Simulation summary

LDA predicts that CuNi3In4 intermetallic (Im-3m) has a unit cell volume (Z = 2) of 235.5 Å³ and a volume per atom of 14.72 Å³.

r²SCAN predicts that IrRh3Ni12 intermetallic (Imm2) has a unit cell volume (32 atoms) of 411.2 Å³ and a volume per atom of 12.85 Å³.

r2SCAN+rVV10 predicts that Pa(BH4)4 (I-42m) has a cell volume of 293.2 Å³ and a number of formula units Z of 2.

PET-MAD-S 1.6 (machine-learned potential) gives the sodium lithium silver phosphide NaLiAgP (F-43m) a unit cell volume (16 atoms) of 262.8 Å³.

HSE06+D3 predicts that the bismuth mercury fluoride BiHgF8 (P-1) has a cell volume (20 atoms) of 334.4 Å³ and a volume per atom of 16.72 Å³.

PET-OMat-S (machine-learned potential) predicts that Sn3PbSSeTe2 (I4mm) has a unit cell volume (Z = 4) of 980.0 Å³.

r²SCAN predicts that ZrBeSi (P63/mmc) has a cell volume V of 87.12 Å³ and a number of formula units Z of 2.

r²SCAN predicts that Co3Si (Pm-3m) has a volume of the conventional unit cell (Z = 1) of 43.44 Å³.

SevenNet-0 (machine-learned potential) predicts that In3Ga2P3As2 (Imm2) has a cell volume V (20 atoms) of 504.3 Å³.

GGA-PBEsol predicts that the niobium hafnium carbide Nb2HfC3 (Immm) has a unit cell volume (12 atoms) of 136.5 Å³.

PET-OMat-S (machine-learned potential) predicts that Co4Ag3 (I4/mmm) has a cell volume (14 atoms) of 195.0 Å³ and a volume per atom of 13.93 Å³.

PET-OMAD-S (machine-learned potential) gives Pb2SeTe (R-3m) a cell volume (hexagonal axes) of 370.3 Å³ and a number of formula units Z of 3.

r²SCAN predicts that Zr2Mo3Co (P63/mmc) has a unit cell volume (Z = 2) of 206.4 Å³.

r2SCAN-L predicts that Au3Ga2B (Pmm2) has a volume of the unit cell of 100.9 Å³ and a number of formula units Z of 1.

r²SCAN predicts that LiPd4Be3 intermetallic (Im-3m) has a cell volume V of 181.0 Å³ and a number of atoms in the cell of 16.

GGA-PBEsol predicts that zinc blende SiGe has a conventional cell volume of 170.1 Å³ and a number of atoms in the cell of 8.

r2SCAN+rVV10 gives Sr2SnTeSe5 (Cmc2_1) a cell volume of 1045 Å³, a number of formula units Z of 4 and a volume per atom of 29.03 Å³.

r²SCAN gives FeCo4Al3 intermetallic (P4/mmm) a unit cell volume of 91.12 Å³, a number of atoms in the cell of 8 and a volume per atom of 11.39 Å³.

r²SCAN gives Sc6CN2 (C2/m) a conventional cell volume of 296.5 Å³, a number of atoms in the cell of 18 and a volume per atom of 16.47 Å³.

GGA-PBEsol predicts that the copper zinc gallium selenide CuZnGaSe3 (Cm) has a volume of the unit cell of 526.4 Å³ and a number of formula units Z of 4.

PBE+D3(BJ) predicts that Sb4Se3Te3 (Cm) has a conventional cell volume of 577.4 Å³ and a number of formula units Z of 2.

HSE gives Hf2RuPdBi2 (I-42d) a volume of the unit cell (Z = 4) of 520.3 Å³.

GGA-PBEsol predicts that the yttrium iron germanide YFe4Ge2 (P4_2/mnm) has a unit cell volume of 190.2 Å³, a number of formula units Z of 2 and a volume per atom of 13.59 Å³.

r²SCAN predicts that the calcium gallium tin oxide Ca3Ga2Sn3O12 (I4_1/acd) has a cell volume of 2054 Å³, a number of formula units Z of 8 and a volume per atom of 12.84 Å³.